Computed values

* Li4CuPu3S8 (R-3m): DFT (r2SCAN) states at Fermi level with spin-orbit coupling 0.82 per eV per atom
* PtZr6Br15 (Im-3m, No. 229): r2SCAN+rVV10 states at Fermi level with spin-orbit coupling 0.48 per eV per atom
* Y5Ru2Sn (I4/mcm, No. 140): DFT (r2SCAN) states at Fermi level with spin-orbit coupling 0.78 per eV per atom
* BaPtGe (P213, No. 198): DFT (r2SCAN) states at Fermi level with spin-orbit coupling 0.21 per eV per atom
* AuSn4P2 (C2/m, No. 12): r2SCAN+rVV10 states at Fermi level with spin-orbit coupling 0.28 per eV per atom
* FeTa2S6 (C2/m, No. 12): r2SCAN+rVV10 states at Fermi level with spin-orbit coupling 0.14 per eV per atom, cohesive energy with spin-orbit coupling 5.27 eV/atom
* ZrAuZn3 (P21/m, No. 11): DFT (r2SCAN) states at Fermi level with spin-orbit coupling 0.32 per eV per atom
* Ba8Pd5Pt (I-4): DFT (r2SCAN) states at Fermi level with spin-orbit coupling 0.43 per eV per atom
* Hf3IrCu2 (P-3m1, No. 164): DFT (r2SCAN) states at Fermi level with spin-orbit coupling 0.73 per eV per atom, cohesive energy with spin-orbit coupling 5.86 eV/atom
* Tl3MnCr3Se8 (R-3m, No. 166): DFT (r2SCAN) states at Fermi level with spin-orbit coupling 0.16 per eV per atom
* Ba2Pt6AlGe (C2/m, No. 12): DFT (r2SCAN) states at Fermi level with spin-orbit coupling 0.38 per eV per atom
* Pd2AuSe3 (P-3m1): DFT (r2SCAN) states at Fermi level with spin-orbit coupling 0.28 per eV per atom